With r2SCAN, we obtain for rhombohedral Sc8As3SeS4 in R-3m a ΔE_hull of 15 meV/atom, an energy of cohesion of 5.35 eV atom⁻¹, a N(E_F) of 0.44 per eV per atom, a band-structure Sommerfeld coefficient γ_band of 16.5 mJ/(mol K²) and a theoretical density of 4.31 g/cm^3.

Calculations on tetragonal Ga2BiSb in I-42d with r2SCAN+rVV10 yield a ΔE_hull of 6 meV/atom, an energy of cohesion of 2.95 eV atom⁻¹, a N(E_F) of 0.003 per eV per atom, a band-structure Sommerfeld coefficient γ_band of 0.032 mJ/(mol K²), a theoretical density of 6.52 g/cm^3 and a ΔH_f (incl. SOC) of -0.081 eV atom⁻¹.

Calculations on Li2HfAsP in P3m1 with r2SCAN yield a ΔE_hull of 3 meV/atom, an energy of cohesion of 4.18 eV atom⁻¹, a N(E_F) of 0.04 per eV per atom, a band-structure Sommerfeld coefficient γ_band of 0.45 mJ/(mol K²), a theoretical density of 5.65 g/cm^3 and a ΔH_f (incl. SOC) of -1.025 eV atom⁻¹.

With r2SCAN, we obtain for cubic Sc4CoZn in F-43m a ΔE_hull of 28 meV/atom, an energy of cohesion of 3.94 eV atom⁻¹, a N(E_F) of 0.81 per eV per atom, a band-structure Sommerfeld coefficient γ_band of 11.46 mJ/(mol K²) and a theoretical density of 4.34 g/cm^3.